Computed values

formula & symmetry & theory & theoretical (BH)_max [kJ/m³] & spin magnetization μ₀M [T] \\
\hline
orthorhombic Pd$_{14}$PtAl & No. 38 & r2SCAN + SOC & 9 & 0.21 \\